Calculations on monolayer MoSe2 on Sc(0001) with r2SCAN+rVV10 with HSE06 band edges (remark: the sheet didn't stay whole; this method failed a lab check: a barrier's change between two contacts, against spectra) yield an electron injection barrier of 0.573 eV and a hole injection barrier of 1.23 eV.
With r²SCAN, we obtain for Ge4 Pt3 Sn1 Sr2 (No. 115) an average Bader charge of Sr of 1.41 e, an average Bader charge of Pt of -1.16 e, an average Bader charge of Sn of 0.26 e and an average Bader charge of Ge of 0.10 e.
With r²SCAN, we obtain for a neutral missing iridium atom (VIr) in Ir1 Ta1 (No. 51) (Wyck. 2f, frac. coords [0.25, 0.5, 0.54], Ir-rich regime) a formation energy before geometry optimization of 3.76 eV and a ΔM_tot of 0.0 μ_B.
Calculations on C1 Hf2 In1 Ti1 (No. 123) with r²SCAN yield an electronic DOS in a window of about ±0.2 eV centered on the Fermi energy of 0.648 states/eV per atom, a free-carrier plasma energy averaged over all directions of 3.218 eV, an in-plane Drude plasma frequency of 3.442 eV, a c-axis Drude plasma frequency of 2.716 eV, an orientation-averaged ρλ product of 16.02 10⁻¹⁶ Ω m² and an ab-plane ρ × λ of 14.21 10⁻¹⁶ Ω m².
With r²SCAN, we obtain for C1 Lu3 Sn1 (No. 221) a Lu-5d N(EF) per eV per Lu atom of 0.62, a Lu-4f N(EF) per eV per Lu atom of 0.002, a Sn-5s N(EF) per eV per Sn atom of 0.006, a Sn-5p N(EF) per eV per Sn atom of 0.028 and a C-2p N(EF) per eV per C atom of 0.042.
With r²SCAN, we obtain for Fe3 Sb16 V17 (No. 3) a cell volume per atom of 20.0 Å³ per atom.
With r²SCAN, we obtain for AgInTeS4 (Imma) an elastic constant C44 of 24.6 GPa, an elastic constant C55 of 26.5 GPa and an elastic constant C66 of 11.0 GPa.
Calculations on CsTl2PuCl6 (P21/c) with r2SCAN+U yield an electric field gradient (EFG) Vzz at cesium nuclei of -7.08 ×10²¹ V/m², a (Vxx − Vyy)/Vzz at the Cs site of 0.41, a Cs NQCC (absolute value) of 0.587 MHz, a highest-frequency Cs NQR line of 0.124 MHz, an electric field gradient (EFG) Vzz at thallium nuclei of 3.13 ×10²¹ V/m² and a (Vxx − Vyy)/Vzz at the Tl site of 0.21.